RuNbSb half-Heusler by LDA → cell volume V (Z = 4) 228.5 Å³, volume per atom 19.04 Å³
Zr2SiGeO8 (I-4m2) by TPSS → unit cell volume 279.2 Å³, number of formula units Z 2
VCu3 (Pm-3m) by TM → unit-cell volume 49.39 Å³, number of formula units Z 1
Ge31TcTe8Se24 (R3m) by r2SCAN+rVV10 → volume of the conventional unit cell (hexagonal axes) 4644 Å³, number of atoms in the cell 192, volume per atom 24.19 Å³
Cd3ZnTe4 (P-43m) by PET-MAD-S 1.6+D3(BJ) (machine-learned potential) → conventional cell volume 262.0 Å³, number of formula units Z 1, volume per atom 32.75 Å³
ZrHfZn2O6 (P4/mmm) by SevenNet-l3i5 (machine-learned potential) → volume of the unit cell 140.0 Å³, number of formula units Z 1, volume per atom 14.00 Å³
Mn2LiF5 (P-1) by PBE → cell volume V 200.2 Å³, number of formula units Z 2
magnesium ditelluride (MgTe2) (Pnnm) by PBEsol → unit cell volume (6 atoms) 177.0 Å³
Mg2P3I (C2/c) by r2SCANh → unit cell volume (Z = 4) 566.6 Å³
Co5Ti (Amm2) by GAM (remark: doubtful) → unit-cell volume 141.0 Å³, number of formula units Z 2
tin sesquiselenide (Sn2Se3) (P-3m1) by rVV10 → unit cell volume (Z = 1) 137.2 Å³
TiMg4O5 (I4/mmm) by r2SCAN → volume of the unit cell (20 atoms) 190.4 Å³
Sn2Co5Ag (Pm) by MACE-MPA-0 (machine-learned potential) → conventional cell volume 111.8 Å³, number of atoms in the cell 8
In2BAs3 (P3m1) by PBEsol → unit-cell volume 139.4 Å³, number of atoms in the cell 6
C11H11BF2O3S (P-1) by r2SCAN+rVV10 → cell volume V (58 atoms) 560.3 Å³
BiPO4 (I41/a) by HSE06 → volume of the unit cell (24 atoms) 280.9 Å³